First-principles data

1. Li2ZnGeTe4 in #82: evGW0 calculated band-gap energy 2.1 eV